Calculated properties

| formula | symmetry | system | functional | result |
|---|---|---|---|---|
| trigonal CaAu2ZnAl2 | P-3m1 | - | r²SCAN | energy above the convex hull 68 meV atom⁻¹; cohesive energy E_c 3.46 eV atom⁻¹; density of states at the Fermi energy 0.27 per eV per atom; band-structure Sommerfeld coefficient γ_band 3.84 mJ/(mol K²); mass per unit volume 7.88 g cm⁻³; energy of formation including the spin-orbit interaction -0.549 eV atom⁻¹ |
| cubic Nd3Te4 | I-43d | - | PBEsol, quasi-harmonic to first order, at constant pressure, with the electrons' part, if any | PBEsol specific heat at constant pressure at 300 K 180.6 J/(mol K) |
| CaBiIn2Te4 | P2/m | - | r²SCAN+rVV10 | energy above the convex hull 90 meV atom⁻¹; cohesive energy E_c 3.18 eV atom⁻¹; density of states at the Fermi energy 0.33 per eV per atom; band-structure Sommerfeld coefficient γ_band 6.16 mJ/(mol K²); mass per unit volume 6.43 g cm⁻³; energy of formation including the spin-orbit interaction -0.652 eV atom⁻¹ |
| CrZrV2O6 | Ibca | - | r²SCAN, quasi-harmonic to first order, at constant pressure, with the electrons' part, if any | heat capacity at constant pressure at 300 K (r2SCAN) 199 J/(mol K) |
| tetragonal Pt3Ni2Au | P4/mmm | (110) surface plane, film thickness 7.7 Å | PBEsol+DMFT | Sommerfeld coefficient γ 51.048 mJ/(mol K²) |
| BaAgAs2 | Cmcm | - | r²SCAN+rVV10 | energy above the convex hull 38 meV atom⁻¹; cohesive energy E_c 3.59 eV atom⁻¹; density of states at the Fermi energy 0.32 per eV per atom; band-structure Sommerfeld coefficient γ_band 3.04 mJ/(mol K²); mass per unit volume 6.57 g cm⁻³ |
| rhombohedral La2YCu2Ga2 | R-3m | - | r²SCAN | energy above the convex hull 44 meV atom⁻¹; cohesive energy E_c 4.09 eV atom⁻¹; density of states at the Fermi energy 0.58 per eV per atom; band-structure Sommerfeld coefficient γ_band 9.59 mJ/(mol K²); mass per unit volume 6.88 g cm⁻³ |
| TlCuUSe4 | P21/m | - | r²SCAN+rVV10 | energy above the convex hull 30 meV atom⁻¹; cohesive energy E_c 4.16 eV atom⁻¹; density of states at the Fermi energy 0.19 per eV per atom; band-structure Sommerfeld coefficient γ_band 3.15 mJ/(mol K²); mass per unit volume 7.90 g cm⁻³; energy of formation including the spin-orbit interaction -0.822 eV atom⁻¹ |
| monoclinic AgSb2Se4 | C2/m | - | r²SCAN+rVV10 | energy above the convex hull 35 meV atom⁻¹; cohesive energy E_c 3.00 eV atom⁻¹; density of states at the Fermi energy 0.35 per eV per atom; band-structure Sommerfeld coefficient γ_band 5.74 mJ/(mol K²); mass per unit volume 6.16 g cm⁻³; energy of formation including the spin-orbit interaction -0.195 eV atom⁻¹ |
| cubic V3PtN | Pm-3m | - | PBEsol+DMFT | Sommerfeld coefficient γ 17.480 mJ/(mol K²) |
| tetragonal TaS4 | P4/mcc | - | GGA-PBEsol | lowest Γ-point phonon frequency excluding acoustic modes (imaginary reported as negative) 130.5 1/cm; coefficient of linear expansion at 300 K averaged over the three principal axes 9.665 10⁻⁶/K; mean Gruneisen parameter ⟨γ⟩ (300 K) 1.069; C_P(T = 300 K) 112.30 J/(mol K); entropy at 298.15 K 127.00 J/(mol K) |
| rhombohedral Rb2Ba(CO3)2 | R-3m | - | a learned potential, harmonic, on a structure that the potential relaxed and DFT didn't | upper-to-lower edge frequency ratio of the lowest phonon band gap (machine-learning potential, 1 if no gap) 2.55; ZPE (MLIP) 85.7 meV atom⁻¹; harmonic lattice entropy at 298 K from ML force field phonons 286 J/(mol K) |
| hexagonal CaRh3SiGe | P-6m2 | - | PBEsol+DMFT | Sommerfeld coefficient γ 5.544 mJ/(mol K²) |
| trigonal YCuSe2 | P3m1 | - | r²SCAN | constant-volume heat capacity at 50 K 36.8 J/(mol K); constant-volume heat capacity at 100 K 72.0 J/(mol K); constant-volume heat capacity at 200 K 91.2 J/(mol K); constant-volume heat capacity at 298 K 95.6 J/(mol K); constant-volume heat capacity at 600 K 98.8 J/(mol K); constant-volume heat capacity at 1000 K 99.6 J/(mol K) |
| monoclinic Mg2V3O8 | C2/m | (100) surface plane, film thickness 4.9 Å | PBEsol+DMFT | Sommerfeld coefficient γ 173.4 mJ/(mol K²) |
| PtPdSi | P4/nmm | - | PBEsol+DMFT | Sommerfeld coefficient γ 1.185 mJ/(mol K²) |